Computed values

1. CoNi2In3 in P4/mmm: OFR2 volume of the unit cell (Z = 1) 88.95 Å³
2. beryllium silicon nitride in P-6m2, No. 187: PET-MAD-S 1.6 (machine-learned potential) volume of the unit cell (Z = 1) 38.32 Å³
3. lead niobium zirconium oxide (Pb$_2$NbZrO$_6$) in Fm-3m, No. 225: PBE volume of the unit cell (Z = 4) 566.1 Å³, volume per atom 14.15 Å³
4. potassium yttrium sulfide (KYS$_2$) in R-3m, No. 166: PET-MAD-S 1.6 (machine-learned potential) volume of the unit cell (hexagonal axes, 12 atoms) 311.0 Å³
5. cesium rubidium lithium arsenide (CsRbLi$_4$As$_2$) in Pmm2, No. 25: r2SCAN+rVV10 volume of the unit cell 204.7 Å³, number of formula units Z 1
6. ZnInAlS4 in P21/m: r2SCAN+rVV10 volume of the unit cell (14 atoms) 298.1 Å³
7. Te$_2$O$_2$SeS in Pm, No. 6: MACE-MPA-0+D3(BJ) (machine-learned potential) volume of the unit cell (Z = 1) 123.1 Å³
8. uranium zirconium tantalum carbide (UZr$_2$TaC$_4$) in R3m, No. 160: r2SCAN volume of the unit cell (hexagonal axes) 313.2 Å³, number of formula units Z 3, volume per atom 13.05 Å³